Calculated properties

Compound, Symmetry, Method, Result
W3Ti, P2/m, optB88-vdW, unit cell volume (Z = 1) 64.04 Å³; volume per atom 16.01 Å³
SrPdO3, C2/c, r²SCAN, unit cell volume (60 atoms) 759.6 Å³; volume per atom 12.66 Å³
Sn4SeS5, Pm, optPBE-vdW, cell volume (10 atoms) 249.7 Å³
chromium(II) sulfide, C2/c, r²SCAN0, conventional cell volume 140.7 Å³; number of formula units Z 4; volume per atom 17.59 Å³
Al5SiS4, I4/m, DFT-LDA, unit-cell volume (Z = 2) 331.8 Å³
Ti2O(AsO4)2·H2O, C2, r²SCAN, conventional cell volume (Z = 2) 367.0 Å³
Zr2CN, R-3m, GGA-PBE, volume of the unit cell (hexagonal axes) 150.4 Å³; number of formula units Z 3
HgCd7S8, Cm, SevenNet-0 (machine-learned potential), volume of the conventional unit cell 844.6 Å³; number of formula units Z 2; volume per atom 26.39 Å³
Ga2Al2TeSSe4, Pm, rVV10, unit cell volume 244.1 Å³; number of atoms in the cell 10
theta-tantalum nitride, P-6m2, GGA-PBEsol, unit-cell volume (2 atoms) 21.25 Å³
Sn3CuAgAu7, Imm2, MACE-MPA-0 (machine-learned potential), conventional cell volume 458.2 Å³; number of formula units Z 2
Mg2CdP2, P3m1, GGA-PBEsol, volume of the unit cell 97.90 Å³; number of atoms in the cell 5